Computed values

[r²SCAN] Ca3Al3TaSi2O14 in P321: bulk modulus = 114 GPa
[r²SCAN] amorphous cobalt-phosphorus (80 at.% Co and 20 at.% P) (remark: a learned potential made the glass): density = 8.122 g/cm³, mean coordination = 12.015, mean bond length = 2.483 Å, formation energy = -0.097 eV/atom
[r²SCAN] orthorhombic InAl2NAs2 in Imm2, -0.75% biaxial strain in the (100) plane: lowest optical phonon at the zone centre (negative if imaginary) = 103.7 cm⁻¹
[HSE06] tetragonal SiSe2 in I-42d: calculated least direct gap = 3.51 eV
[r²SCAN+rVV10] amorphous tin zinc oxide (Zn/(Sn+Zn) = 0.45) (remark: a learned potential made the glass): Cahill-Pohl minimum thermal conductivity at 300 K = 0.97 W/(m K), Cahill-Pohl minimum thermal conductivity at high temperature = 1.1 W/(m K), longitudinal speed of sound = 5.26 km/s, transverse speed of sound = 2.63 km/s
[r²SCAN] orthorhombic ZrTi in Pmc21: resistivity times mean free path along worst axis = 50.9 ×10⁻¹⁶ Ω m²
[r²SCAN] orthorhombic LaIrIn2 in Cmcm: plasma frequency = 3.80 eV, rms Fermi velocity = 5.38 ×10⁵ m/s, resistivity times mean free path = 18.9 ×10⁻¹⁶ Ω m², lowest plasma frequency = 3.47 eV, highest plasma frequency = 4.15 eV, resistivity times mean free path along best axis = 16.1 ×10⁻¹⁶ Ω m²
[r²SCAN] orthorhombic YZnInS3 in Cmcm: hole mass (along c) = 0.53 m_e, hole mass (along a) = 0.81 m_e, hole mass (along b) = 0.89 m_e
[HSE06] ZnGeN2 in I-42d: energy of formation = -0.2 eV per atom
[r²SCAN] orthorhombic La3CrS6 in Pnnm: electron mass (along c) = 0.41 m_e, electron mass (along b) = 0.69 m_e, electron mass (along a) = 0.76 m_e
[r²SCAN + spin-orbit coupling] rhombohedral CsGeBr3, p-type conduction: highest power factor over relaxation time (300 K) = 1.4 ×10¹⁰ W/(m K² s), highest power factor over relaxation time (600 K) = 3.9 ×10¹⁰ W/(m K² s), highest power factor over relaxation time (900 K) = 8.1 ×10¹⁰ W/(m K² s)
[r²SCAN+rVV10] monoclinic Rb3GdI4Br2 in C2: hole mass (at 16° from the normal to the ab plane) = 2.3 m_e, hole mass (at 16° from a) = 7.9 m_e, hole mass (along b) = 43 m_e